Calculated properties

According to r²SCAN, intermetallic CaTiRh (space group P4/nmm, tetragonal) has a permittivity at 633 nm (ε1) of -1.0 and a permittivity at 633 nm (ε2) of 11.

According to r2SCAN+rVV10, tetragonal CuInSe$_{2}$(110) with a hexagonal MoS$_{2}$(0001) overlayer has a work of separation of 0.242 J/m², a shortest distance across of 3.29 Å and an interface dipole of 0.0285 eV.

At the r²SCAN level, Li13Cd3 (space group Amm2) shows an interband ε2 (0.5 eV) of 83, an interband ε2 (0.75 eV) of 39, an interband ε2 (1 eV) of 18, an interband ε2 (1.25 eV) of 8.8, an interband ε2 (1.5 eV) of 5.1 and an interband ε2 (2 eV) of 3.9.

At the PBEsol, at the ground state's structure level, SrBaSiS$_{4}$ (space group Pnma, orthorhombic) shows an estimated depth of Ce³⁺'s 5d level below the conduction band of 0.97 eV.

At the r²SCAN level, ordered NaScSe$_{0.5}$Te$_{1.5}$ (space group C2, monoclinic) (with the lattice vectors of Na$_{2}$Ga$_{2}$SeTe$_{3}$) shows a lowest optical phonon at the zone centre (negative if imaginary) of 34.82 cm⁻¹, a mean electronic relative permittivity of 5.348 and a long-wavelength refractive index (mean over directions) of 2.312.

At the r²SCAN level, the scandium gallium aluminum carbide Sc$_{2}$GaAlC (space group P4/mmm, tetragonal) shows a field gradient Vzz (Sc) of -8.70 ×10²¹ V/m², a field gradient's asymmetry (Sc) of 0.10, a quadrupole coupling size (Sc) of 46.3 MHz, a highest NQR line (Sc) of 9.91 MHz, a field gradient Vzz (Ga) of -2.59 ×10²¹ V/m² and a field gradient's asymmetry (Ga) of 0.00.

According to r²SCAN, HfGe (space group Fm-3m) has a bulk modulus of 122 GPa.

At the HSE06 level, ordered Cs$_{0.5}$Rb$_{0.5}$HTe (space group Pm, monoclinic) shows a calculated band gap of 3.32 eV.

At the r2SCAN+rVV10 level, the neodymium uranium bromide NdUBr$_{6}$ (space group Amm2, orthorhombic) shows an electron mass (along b) of 0.45 m_e, an electron mass (along c) of 1.1 m_e and an electron mass (along a) of 1.4 m_e.

At the r2SCAN+rVV10 level, the hafnium tin selenide HfSnSe$_{4}$ (space group P2/c, monoclinic) shows a shear modulus of 19 GPa and a Young's modulus of 47 GPa.

According to r2SCAN+rVV10, YS$_{2}$H$_{2}$I (space group P2$_{1}$/m, monoclinic) has a nearest neighbours (H–S) of 1.35 Å, a nearest neighbours (Y–S) of 2.81 Å and a nearest neighbours (H–I) of 2.92 Å.

At the HSE06 level, the lithium strontium boride Li$_{2}$SrB$_{13}$ (space group Cmmm, orthorhombic) shows a calculated least direct gap of 0.87 eV and a calculated band gap with spin-orbit coupling of 0.87 eV.

At the r2SCAN+U level, the zinc iron gallium oxide ZnFeGaO$_{4}$ (space group Imma, orthorhombic) (remark: without LO-TO splitting) shows a highest zone-center phonon frequency of 683 cm⁻¹.

At the r²SCAN level, K2PdH4 (space group I4/mmm) (at 300 K) shows a lattice thermal conductivity of 3.1 W/(m K), an isotopically pure lattice thermal conductivity of 3.1 W/(m K), a lattice thermal conductivity in 100 nm grains of 2.4 W/(m K), a lattice thermal diffusivity of 2.3 mm²/s, an isochoric heat capacity of 1.35 MJ/(m³ K) and a heat capacity weighted anharmonic linewidth percent of frequency of 7.5.

At the r²SCAN level, intermetallic CaMgCuAl (space group C2/m, monoclinic) shows an interband ε2 (3 eV) of 6.1 and an interband ε2 (5 eV) of 3.7.

At the r²SCAN level, intermetallic ThPd$_{3}$ (space group Pm$\bar{3}$m, cubic) shows a net magnetic moment of 0.00 μB per atom.

At the r2SCAN+rVV10 level, Ni$_{2}$SbSe$_{2}$ (space group P6$_{3}$/mmc, hexagonal) shows a field gradient's asymmetry (Se) of 0.00.

According to r²SCAN, the zinc hafnium nitride ZnHfN$_{2}$ (space group I4$_{1}$/amd, tetragonal) has a hydrostatic bulk modulus of 162 GPa.

At the r2SCAN+rVV10 level, Rb$_{2}$GeCl$_{4}$F$_{2}$ (space group C2/m, monoclinic) shows an energy above hull of 33 meV/atom, a cohesive energy of 3.54 eV/atom and a density of 3.23 g/cm³.

According to r²SCAN, V2Pt9Al (space group P4/mmm) has a net magnetic moment of 0.00 μB per atom.

According to SG4, intermetallic Sc$_{4}$NbGa$_{3}$ (space group I4/mmm, tetragonal) has a density of states within about 0.2 eV of the Fermi level of 1.066 states/eV per atom.

According to r2SCAN with the coupling to phonons, LaPdSi3 (space group I4mm) (spin-orbit: if heavy) has a Sommerfeld coefficient γ in r2SCAN, with any correction for spin-orbit coupling of 4.07 mJ/(mol K²).

At the PBEsol level, the barium nickel silicide Ba$_{2}$NiSi$_{3}$ (space group Pmm2, orthorhombic) shows a volume of 23.8 Å³ per atom.

According to HSE06 + SOC, electrons in BiSbS3 (space group Pnma) has a Seebeck coefficient at 900 K (doping 1e+18 per cm³) of -603 μV/K, a Seebeck coefficient at 900 K (doping 1e+19 per cm³) of -406 μV/K, a Seebeck coefficient at 900 K (doping 1e+20 per cm³) of -212 μV/K and a Seebeck coefficient at 900 K (doping 1e+21 per cm³) of -51 μV/K.

At the r2SCAN+U level, the cesium nickel uranium oxide Cs$_{2}$NiU$_{3}$O$_{12}$ (space group R$\bar{3}$m, rhombohedral) shows an electrons per atom (filled shells, Cs 5p) of 5.9, a band centre from the valence band top (filled shells, Cs 5p) of -6.58 eV, an electrons per atom (filled shells, Ni 3d) of 7.9, a band centre from the valence band top (filled shells, Ni 3d) of -4.04 eV, an electrons per atom (filled shells, U 6d) of 1.7 and a band centre from the valence band top (filled shells, U 6d) of -3.26 eV.

According to r²SCAN, intermetallic TaCo$_{3}$In$_{2}$ (space group P4/mmm, tetragonal) has a formation energy of -0.01 eV per atom.

According to HISS, potassium hexafluoroarsenate (001) (space group C2/m, monoclinic) (12.6 Å thick) has a calculated band gap of 9.59 eV.

According to r²SCAN, Li5AsS4Br2 (space group Amm2) has a volume of 20.5 Å³ per atom.

According to r²SCAN, intermetallic La$_{3}$PtSn (001) (space group Pnma, orthorhombic) has a work function of 2.38 eV.

At the r²SCAN level, the strontium aluminum antimonide Sr$_{5}$Al$_{5}$Sb (space group P$\bar{6}$m2, hexagonal) shows a wavelength (dip in reflectance) of 540 nm and a reflectance (dip in reflectance) of 46 %.

At the r2SCAN+rVV10 level, SrInI3 (space group Cmcm) shows an electron mass (along a) of 0.41 m_e, an electron mass (along c) of 0.67 m_e and an electron mass (along b) of 0.74 m_e.

According to a dielectric-dependent hybrid + SOC, the YInO$_{3}$/KTaO$_{3}$ heterojunction on a (001) KTaO$_{3}$ substrate has a hole barrier from the first layer into the second of 0.185 eV, a calculated first layer's gap of 4.828 eV and a calculated second layer's gap of 3.775 eV.